First-principles data

indium orthoniobate (InNbO4) (P2/c), (001) surface, slab thickness = 7.7 Å by DFT-HSE06 => surface ionization energy 7.6 eV
Be2GeO4 (Pnma), (011) surface by DFT-r2SCAN => surface ionization energy 7.5 eV
LiGaSiO4 (Pna21), (010) surface, ending in Li (out of LiGa) over O, SiO2, O, Ga (out of LiGa) and LiGa, from the bulk band edges by DFT-r2SCAN => surface ionization energy 7.7 eV
Zn5SSe2Te2 (Cm), (010) surface, slab thickness = 4.1 Å by HISS => surface ionization energy 6.5 eV
Cu2CdSiS4 (I-42m), (001) surface by r²SCAN+rVV10 => surface ionization energy 5.2 eV
Sr2InIrO6 double perovskite, (011) surface, outermost layer O, subsurface Sr, from the bulk band edges by DFT-r2SCAN => surface ionization energy 4.6 eV
reidite (zirconium(IV) silicate) (I41/a), (101) surface, outermost layer ZrO, subsurface O, from the bulk band edges by DFT-r2SCAN => surface ionization energy 6.5 eV
Zn3Mo2O9 (P21/m), (100) surface, outermost layer 2 O, subsurface O, Zn and Mo, from the bulk band edges by DFT-HSE06 => surface ionization energy 8.1 eV
chalcopyrite copper gallium ditelluride, (101) surface, outermost layer Cu, subsurface Te, from the bulk band edges by DFT-HSE06 => surface ionization energy 5.1 eV
BaSr3Ti4O12 (P4/mmm), (101) surface, outermost layer a half-occupied layer of SrO, subsurface TiO2, SrO, TiO2 and BaO, from the bulk band edges by DFT-HSE06 => surface ionization energy 5.7 eV
Sr2RuO5 (Pnma), (100) surface, outermost layer 2 O, subsurface Sr (out of SrRu), O, Ru (out of SrRu) and SrO, from the bulk band edges by DFT-r2SCAN => surface ionization energy 4.6 eV
potassium metaarsenate (KAsO3) (P-1), (001) surface by DFT-r2SCAN => surface ionization energy 7.0 eV
Cu2GaBS4 (I-4), (110) surface, outermost layer CuBS2, subsurface S, from the bulk band edges by DFT-HSE06 => surface ionization energy 6.2 eV
RhBO3 (R-3c), (0001) surface, outermost layer a half-occupied layer of Rh, subsurface BO3, from the bulk band edges by DFT-HSE06 => surface ionization energy 6.4 eV
K2SCl4Br2 (I4/m), (101) surface, 5.7 Å film by HSEsol => surface ionization energy 7.0 eV
AgCuInGaTe4 (I-4), (001) surface, outermost layer a half-occupied layer of Te, subsurface AgGa, from the bulk band edges by r²SCAN+rVV10 => surface ionization energy 4.6 eV
disodium calcium diphosphate (Na2CaP2O7) (P-1), (011) surface, outermost layer Ca, subsurface 2 O, from the bulk band edges by DFT-r2SCAN => surface ionization energy 5.7 eV
pseudobrookite-type Sc2TiO5, (001) surface, slab thickness = 15.0 Å by HSE03 => surface ionization energy 8.1 eV
La2Al4O9 (Pbam), (010) surface, outermost layer La, subsurface 2 O and Al, from the bulk band edges by DFT-HSE06 => surface ionization energy 4.8 eV
mercury(II) telluride (HgTe) (P3221), (10-12) surface, outermost layer Te, subsurface Hg3Te, from the bulk band edges by DFT-HSE06 => surface ionization energy 5.2 eV; vs experiment: HgTe (F-43m): surface ionisation energy 5.5 eV (photoelectric threshold)
Ba3(BO3)As (P63/mmc), (0001) surface, outermost layer a half-occupied layer of As, subsurface Ba, from the bulk band edges by DFT-HSE06 => surface ionization energy 4.8 eV
Rb2Nb6VCl18 (R-3), (10-11) surface, ending in Cl over V, from the bulk band edges by r²SCAN+U => surface ionization energy 5.5 eV
HfSi2C3 (Imm2), (100) surface, 8.0 Å film by HLE16 => surface ionization energy 5.2 eV
Sr2AuSb (Fm-3m), (110) surface, slab thickness = 11.0 Å by HISS+SOC => surface ionization energy 3.4 eV
TlSnPS4 (Pna21), (100) surface, ending in 2 S over P, from the bulk band edges by DFT-HSE06 => surface ionization energy 5.8 eV
La2MnVO6 (P21/c), (10-1) surface, ending in O over O and O, from the bulk band edges by r²SCAN+U => surface ionization energy 4.1 eV
CdZn3Se4 (Amm2), (010) surface, ending in Se over 2 Zn, from the bulk band edges by DFT-HSE06 => surface ionization energy 6.2 eV
SrCaYRuO6 (Pc), (010) surface, outermost layer O, subsurface O and Sr, from the bulk band edges by DFT-r2SCAN => surface ionization energy 5.4 eV
AsS2 (P-1), (-111) surface, outermost layer AsS, subsurface S, from the bulk band edges by DFT-HSE06 => surface ionization energy 5.9 eV
double perovskite NaBa2ReO6, (100) surface, outermost layer NaReO4, subsurface O, from the bulk band edges by DFT-HSE06 => surface ionization energy 7.7 eV
tetragonal scheelite BiVO4 (I41/a), (101) surface, ending in Bi over O, from the bulk band edges by DFT-HSE06 => surface ionization energy 6.5 eV
BaPd2O3 (I41/amd), (110) surface, outermost layer a half-occupied layer of Pd, subsurface BaO3, from the bulk band edges by DFT-r2SCAN => surface ionization energy 4.7 eV